1. V6OsPd (Pm-3): linear response in PBEsol electron-phonon coupling strength 0.30
2. KYNi₃As₃O (P4/mmm): r2SCAN, from the Fermi surface direction-averaged plasma frequency 4.32 eV
3. hexagonal ReB₂ (P6₃/mmc): DFT (r2SCAN) crystal density 12.67 g/cm^3, cohesive energy 7.10 eV/atom, DOS at E_F 0.20 per eV per atom [observed: density = 12.7 g/cm³]
4. lithium thallium oxide (LiTlO₂) (R3̄m): hybrid DFT (HSE06) calculated band gap E_g 2.0 eV